{"formula": "AgCu(SeO4)2", "sg": "P-1", "xc": "hybrid DFT (HSE06)", "calculated direct gap Eg^dir [eV]": 2.07}